When ZrCoNiZn [F-43m] is calculated with PET-OMat-S (machine-learned potential), the unit cell volume (16 atoms) is 224.2 Å³.

When Hg3SeTe2 [I-4m2] is calculated with DFT (PBEsol), the cell volume V (12 atoms) is 393.2 Å³ and the volume per atom is 32.76 Å³.

We ran r2SCAN meta-GGA on WNi8 [I4/mmm] and found that its volume of the conventional unit cell is 197.2 Å³ and its number of formula units Z is 2.

When Y4As2Te3 [R-3m] is calculated with r2SCAN+rVV10, the unit cell volume (hexagonal axes, 27 atoms) is 811.6 Å³.

We ran rVV10 on WMoO6 [Amm2] and found that its unit cell volume (16 atoms) is 205.6 Å³.

When Sc3O2N [P-3m1] is calculated with r2SCAN meta-GGA, the cell volume V (6 atoms) is 66.72 Å³.

We ran r2SCAN+rVV10 on CuMgZn8S9I [Pmc2_1] and found that its volume of the conventional unit cell (40 atoms) is 826.4 Å³.

When Cr7Ge [Pm-3] is calculated with HSE06 hybrid DFT, the unit cell volume (8 atoms) is 91.42 Å³.